Simulation summary

With PET-MAD, on structures that it relaxed and DFT didn't, we obtain for the (211) face of dicobalt boride (Co2B) in No. 140 (remark: on (211), C next to Co, O to B and Co) a barrier to splitting adsorbed CO by a learned potential, which relaxed the structures of 2.15 eV, a transition-state energy for splitting CO by a learned potential, which relaxed the structures of -0.15 eV and an energy of CO's fragments side by side by a learned potential, which relaxed the structures of -1.06 eV.